Ag₂SSe₃Tl₂ (C2, #5)
functional: r2SCAN+rVV10
volume: 27.6 Å³/atom

Cu₆O₈Th (Fm3̄m, #225)
functional: r2SCAN+U
shear modulus: 41 GPa
Young's modulus: 113 GPa

amorphous Si₀.₆C₀.₄ (2.468 g/cm3)
functional: r2SCAN+rVV10
remark: a learned potential made the glass
pressure: -7.5 GPa

RhTa₂W (Fm3̄m, #225)
functional: r2SCAN
lowest optical phonon at the zone centre (negative if imaginary): 148.6 cm⁻¹